Simulation summary

r2SCAN+rVV10 run on BaBiSb in P21/m finished: C46 = 3.2 GPa
r2SCAN+rVV10 run on ordered MgTe₀.₇₅Se₀.₂₅ in #160 finished: C11 = 63.2 GPa, C12 = 31.0 GPa, C13 = 27.5 GPa, C33 = 68.9 GPa, C44 = 11.8 GPa, C14 = 5.5 GPa
r²SCAN run on Mn₂Fe₅ in #2 finished: C45 = -8.5 GPa, C46 = -1.8 GPa, C56 = 15.5 GPa
r²SCAN run on Y₂Ni₂Cu₃ in #12 finished: C44 = 54.8 GPa, C55 = 23.9 GPa, C66 = 35.8 GPa, C15 = -10.3 GPa, C25 = -3.3 GPa, C35 = -0.1 GPa
r²SCAN run on MgTeO₃ in #62 finished: C44 = 90.5 GPa, C55 = 54.0 GPa, C66 = 67.9 GPa
r²SCAN run on alluaudite-type NaCdIn₂(PO₄)₃ finished: C44 = 40.4 GPa, C55 = 53.1 GPa, C66 = 27.2 GPa, C15 = 1.6 GPa, C25 = -3.7 GPa, C35 = -19.3 GPa
r2SCAN+U run on CH3CeO7S in P43 finished: C16 = 3.4 GPa
r2SCAN+rVV10 run on C₇H₆Br₂N₄Zn in #14 finished: C46 = 0.7 GPa
r²SCAN run on Fe₃Ni₂₀B₆ in #225 finished: C11 = 361 GPa, C12 = 183 GPa, C44 = 104 GPa
r2SCAN+rVV10 run on TaSe₃ in #11 finished: C11 = 63.3 GPa, C12 = 24.7 GPa, C13 = 41.5 GPa, C22 = 148 GPa, C23 = 33.7 GPa, C33 = 98.0 GPa
r²SCAN run on Ca4GeP4 in P42/nmc finished: C11 = 110 GPa, C12 = 35.7 GPa, C13 = 38.4 GPa, C33 = 80.4 GPa, C44 = 33.4 GPa, C66 = 43.5 GPa
r²SCAN run on CuNiSe4 in C2/m (remark: elastically unstable) finished: C46 = -2.7 GPa
r²SCAN run on Sc₅NiGa₄ in #123 finished: C11 = 124 GPa, C12 = 66.3 GPa, C13 = 82.2 GPa, C33 = 99.9 GPa, C44 = 66.6 GPa, C66 = 73.8 GPa
r²SCAN run on Ba₂Cu₂CoO₂S₂ in #139 finished: C11 = 152 GPa, C12 = 69.7 GPa, C13 = 57.8 GPa, C33 = 107 GPa, C44 = 44.3 GPa, C66 = 54.3 GPa
r²SCAN run on AgCuF₃ in #2 finished: C11 = 98.7 GPa, C12 = 67.1 GPa, C13 = 56.1 GPa, C22 = 108 GPa, C23 = 67.3 GPa, C33 = 94.5 GPa
r²SCAN run on Sr₂Bi₂O₅ in #11 finished: C44 = 23.5 GPa, C55 = 22.8 GPa, C66 = 31.5 GPa, C15 = -1.2 GPa, C25 = -2.2 GPa, C35 = -7.9 GPa
r²SCAN run on La4InAl3 in R-3m finished: C11 = 105 GPa, C12 = 31.2 GPa, C13 = 18.8 GPa, C33 = 116 GPa, C44 = 24.9 GPa, C14 = -16.8 GPa
r²SCAN run on BaLaZnRuO₆ in #1 finished: C45 = -6.7 GPa, C46 = 2.5 GPa, C56 = -10.9 GPa
r²SCAN run on CaInF₃ in #160 finished: C11 = 82.7 GPa, C12 = 45.3 GPa, C13 = 28.7 GPa, C33 = 32.0 GPa, C44 = 23.4 GPa, C14 = 5.2 GPa
r2SCAN+U run on RbFe(SO₄)₂ in #147 finished: C15 = -0.9 GPa
r²SCAN run on CoNiSb₄ in #10 finished: C46 = -2.3 GPa
r²SCAN run on HfTaB4 in Immm finished: C44 = 258 GPa, C55 = 254 GPa, C66 = 255 GPa
r²SCAN run on SrCuZnAl in #160 finished: C11 = 143 GPa, C12 = 37.3 GPa, C13 = 15.8 GPa, C33 = 86.5 GPa, C44 = 14.5 GPa, C14 = 1.8 GPa
r2SCAN+rVV10 run on La₃GeBi in #63 finished: C44 = 26.0 GPa, C55 = 32.0 GPa, C66 = 36.9 GPa
r2SCAN+rVV10 run on CaSc₂Te₄ in #74 finished: C44 = 20.8 GPa, C55 = 21.1 GPa, C66 = 36.3 GPa
r2SCAN+rVV10 run on C₄H₄O₄Pb in #14 finished: C46 = -1.4 GPa
r²SCAN run on Co₂Ni in #12 finished: C11 = 381 GPa, C12 = 146 GPa, C13 = 151 GPa, C22 = 373 GPa, C23 = 168 GPa, C33 = 343 GPa
r²SCAN run on Co₂Si₃P in #115 finished: C11 = 282 GPa, C12 = 107 GPa, C13 = 148 GPa, C33 = 232 GPa, C44 = 88.6 GPa, C66 = 41.5 GPa
r²SCAN run on FeNiPt₄ in #65 finished: C44 = 110 GPa, C55 = 147 GPa, C66 = 109 GPa
r²SCAN run on Er₄(Te₄O₁₀)(SO₄)₄ in #2 finished: C11 = 66.7 GPa, C12 = 36.0 GPa, C13 = -10.3 GPa, C22 = 72.6 GPa, C23 = 1.9 GPa, C33 = 86.2 GPa
r²SCAN run on Ni2NbSn in Fm-3m finished: C11 = 215 GPa, C12 = 177 GPa, C44 = 83.7 GPa
r²SCAN run on Nd₂Cu(SO₄)₂(TeO₃)₂ in #2 finished: C24 = -1.5 GPa, C25 = -7.3 GPa, C26 = 0.3 GPa, C34 = 1.5 GPa, C35 = -5.7 GPa, C36 = 13.5 GPa